HfZrMnSi2 (C2/m, no. 12) by PET-OMat-S (machine-learned potential) -> volume of the conventional unit cell 322.3 Å³, number of atoms in the cell 20
Ca3AuGe3 (Pmmn, no. 59) by r2SCAN -> volume of the unit cell 339.6 Å³, number of formula units Z 2, volume per atom 24.26 Å³
Cs2RbCrF6 (Fm-3m) by PBEsol -> cell volume V (Z = 4) 757.7 Å³
ZrMg2 (Fd-3m, no. 227) by MACE-MPA-0 (machine-learned potential) -> unit cell volume 536.4 Å³, number of formula units Z 8, volume per atom 22.35 Å³
In2Bi (P63/mmc, no. 194) by r2SCAN+rVV10 -> volume of the conventional unit cell 169.7 Å³, number of atoms in the cell 6
K2Pr2Sb2O (I4/mmm, no. 139) by r2SCAN -> unit cell volume (Z = 2) 453.9 Å³
HfOSe (P4/nmm, no. 129) by r2SCAN -> unit cell volume (6 atoms) 87.90 Å³
TiPt2S3Se3 (P3m1, no. 156) by r2SCAN+D3(BJ) -> cell volume 184.8 Å³, number of atoms in the cell 9
Hf3MnP4 (P3m1, no. 156) by r2SCAN+rVV10 -> volume of the conventional unit cell 129.9 Å³, number of formula units Z 1
RbAuBr5 (C2/c, no. 15) by r2SCAN+rVV10 -> unit-cell volume 909.7 Å³, number of atoms in the cell 28
Ba2LiMgAu4Zn4 (C2/m, no. 12) by HSE06 -> conventional cell volume (24 atoms) 546.1 Å³
ZnIrH6 (R-3, no. 148) by SevenNet-l3i5 (machine-learned potential) (remark: doubtful: it relaxed to a cell whose proportions differ from the given one's by over 8%) -> volume of the conventional unit cell (hexagonal axes, Z = 3) 247.5 Å³
2H-tin(IV) sulfide (P-3m1, no. 164) by r2SCAN+rVV10 -> volume of the unit cell (3 atoms) 69.24 Å³
Ba3CaRhO6 (R-3c, no. 167) by r2SCAN -> volume of the conventional unit cell (hexagonal axes, Z = 6) 1063 Å³, volume per atom 16.10 Å³
CaRhF6 (C2/m) by r2SCAN -> volume of the unit cell 258.2 Å³, number of atoms in the cell 16
HfPtAgCu (I-4m2) by PET-MAD-S 1.6 (machine-learned potential) -> unit cell volume (Z = 2) 126.9 Å³, volume per atom 15.86 Å³